First-principles data

* BaBiO5As [P-1, #2], electrons in the conduction band: r2SCAN with spin–orbit coupling Seebeck coefficient (1e+18 cm⁻³ doping, 300 K) -570 μV K⁻¹, Seebeck coefficient (1e+19 cm⁻³ doping, 300 K) -374 μV K⁻¹, Seebeck coefficient (1e+20 cm⁻³ doping, 300 K) -197 μV K⁻¹, Seebeck coefficient (1e+21 cm⁻³ doping, 300 K) -74 μV K⁻¹
* W3TiS4Se4 [P3m1, #156]: GFN1-xTB (tight binding) average volume per atom 17.8 Å3/atom
* RuRb2Br2Cl4 [I4/mmm, #139]: r2SCAN+rVV10 heat of formation -1.44 eV atom⁻¹
* H3SBr [R3m, #160], uniaxial strain ε = +1.5% along [1-100]: r2SCAN+D3(BJ) (remark: doubtful: it relaxed to a cell whose proportions differ from the given one's by over 8%; without LO-TO splitting) highest phonon wavenumber at q = 0 (without LO–TO splitting) 2160 1/cm
* Au3Cu [Pm-3m], +1.2% shear strain between [110] and [001]: HISS lowest optical phonon frequency at Γ (imaginary shown as negative) 87.19 1/cm
* Ca2GaRhO5 [Cmc21]: r2SCAN rms vibrational amplitude of calcium along a single axis at T = 298 K 0.081 Å, rms vibrational amplitude of gallium along a single axis at T = 298 K 0.070 Å, rms vibrational amplitude of rhodium along a single axis at T = 298 K 0.057 Å, rms vibrational amplitude of oxygen along a single axis at T = 298 K 0.078 Å
* Ni8Sn [I4/mmm], -3% biaxial strain in the (001) plane: PBEsol+DMFT largest long-lived d-shell local moment in the paramagnetic state 0.216 Bohr magnetons, largest instantaneous d-shell moment m_inst 1.016 Bohr magnetons, ratio of the quasiparticle effective mass to the band mass 1.937
* Ra3Nb2S7 [I4/mmm]: r2SCAN+rVV10 width of the hyperbolic region 0.59 eV, interband ε_2 averaged over 800–2500 nm 5.3
* AlMgSr [C2/m, #12]: r2SCAN C44 31.3 GPa, C55 17.7 GPa, C66 22.2 GPa, C15 -5.8 GPa, C25 8.4 GPa, C35 -8.5 GPa
* (11-21)-oriented Te3S surface [P3_121, #152]: r2SCAN+rVV10 E_surf 0.29 J m-2
* PbCdTe2 [P4/mmm, #123]: optB88-vdW DOS within ~0.2 eV of E_F 0.288 states/eV per atom, mean Fermi velocity ⟨v_F⟩ 4.305 10⁵ m/s, G_H 21.45 GPa, Hill-averaged Young's modulus 55.53 GPa, elastic constant C11 73.66 GPa, elastic constant C12 46.71 GPa
* Ta4BTe8 [Pbam], interstitial S: r2SCAN+rVV10 volume occupied by a single inserted S atom 25.4 Å^3, total magnetic moment of the cell with one extra S atom relative to the pristine cell 0.00 Bohr magnetons
* SnGeSe2 [Pm, #6], uniaxial strain ε = -0.75% along [010]: r2SCAN+rVV10 average volume per atom 25.5 Å3/atom
* Ti4GeSi7 [I212121]: r2SCAN maximum phonon energy 53 meV
* stannite-type SnCoCu2S4: HSEsol local spin moment on Co 2.45 Bohr magnetons
* SrScNpO6 [P-31c]: r2SCAN with spin–orbit coupling valence-band spin-splitting energy 0.00 meV, valence-band linear Rashba/Dresselhaus spin-splitting coefficient 0.00 eV Å, conduction band spin-splitting energy 0.00 meV, linear spin-splitting coefficient of the conduction band 0.00 eV Å